Simulation summary

tetragonal RbN3 (112)/tetragonal Bi2O2Se (103) heterojunction by r2SCAN+rVV10 with HSE06 band edges => ΔE_v (RbN3 relative to Bi2O2Se) -0.95 eV
AuZnZr in Amm2 by HISS => average volume per atom 17.8 Å3/atom
Bi5FO7 in C2/m by r2SCAN+rVV10 => electric field gradient V_zz at F 2.14 ×10²¹ V/m², EFG asymmetry parameter η at the F site 0.25
CrNiPdPt in I-4m2 by r2SCAN => computed E_g 0.00 eV
Cd2CoPtN in P4/mmm by PBEsol => minimum optical phonon frequency ω_min at the Γ point (imaginary modes negative) -51.35 cm^-1
Mg2MoN4Zn in I-42m by r2SCAN => conduction-band Fröhlich electron–phonon coupling constant 0.992, stabilisation energy of the electron polaron 78 meV, conduction-band polaron mass 0.69 m_0, Fröhlich polaron coupling constant for holes 1.35, hole polaron binding energy 106 meV, polaron mass for holes 1.5 m_0
Ba5Pt in Pmma by r2SCAN => magnetisation μ_0M 0.018 T, spin polarisation P(E_F) 3 %
glassy Si90H10 (mass density 2.199 g cm⁻³) by r2SCAN+rVV10 (remark: a learned potential made the glass) => pressure in the simulation cell 0.5 GPa